First-principles data

formula  symmetry  theory  result
(NO)(BF4)  P212121  r²SCAN+rVV10  shear modulus G 8 GPa; E 22 GPa
TiNbAlC  P63mc  DFT-r2SCAN  volume-normalized absorption cross section of a small nanosphere in water (400–700 nm) 12 μm²/μm³; volume-normalized absorption cross section of a small nanosphere in water (700–1350 nm) 5.3 μm²/μm³
Pd6PtGe  Cmmm  DFT-r2SCAN  average interband dielectric loss factor ε″ over the 800–2500 nm band 58
CrFe5Ir6  Immm  DFT-r2SCAN  magnetization M 0.00 μB per atom